{"formula": "AlB5P6", "sg": "Amm2", "xc": "r2SCAN+rVV10", "unit cell volume [Å³]": 417.4, "number of formula units Z": 2}
{"formula": "Tl12PdNi", "sg": "I4/mmm", "xc": "r²SCAN", "conventional cell volume (Z = 2) [Å³]": 765.2}
{"formula": "ZrRuCoAl", "sg": "Imm2", "xc": "vdW-DF3-opt1", "cell volume V (8 atoms) [Å³]": 114.9}
{"formula": "Ge", "sg": "C2/m", "xc": "r²SCAN", "cell volume (16 atoms) [Å³]": 380.7}